Calculated properties

Within r2SCAN+rVV10, tetragonal gallium bismuthide (P4/nmm, tetragonal) is found to have an area-normalized exfoliation energy of 26.4 meV/Å², an exfoliation energy E_exf of 128 meV atom⁻¹, a monolayer density of states at the Fermi level of 0.27 per eV per atom, a monolayer work function of 3.97 eV and a geometric thickness of one layer (without vdW radii) of 3.71 angstrom.
Within r2SCAN+D4, orpiment (arsenic trisulfide) (P2_1/c, monoclinic) is found to have an area-normalized exfoliation energy of 16.3 meV/Å², an isolated-layer ionization energy IE (work function if metallic) of 6.147 eV, a total magnetic moment per area of an isolated single layer of 0 μB per nm², a calculated ΔE (lowest direct gap − fundamental gap, free-standing 1L) of 0.17 eV and a calculated bulk-to-monolayer band-gap widening of 0.43 eV.
Within r2SCAN+rVV10, monoclinic PScSe4 (C2/m, monoclinic) is found to have an area-normalized exfoliation energy of 15.8 meV/Å², an exfoliation energy E_exf of 61 meV atom⁻¹, an ionization potential of the 2D sheet of 6.13 eV, a χ (monolayer) of 4.94 eV and a geometric thickness of one layer (without vdW radii) of 4.31 angstrom.
monoclinic Ba4PdPt (C2/m, monoclinic) was studied in r2SCAN+rVV10, where its area-normalized exfoliation energy equals 32.9 meV/Å², its exfoliation energy E_exf equals 196 meV atom⁻¹, its exfoliation energy relative to a lower-energy bulk stacking equals 33.1 meV/Å², its monolayer density of states at the Fermi level equals 0.91 per eV per atom and its monolayer work function equals 2.46 eV.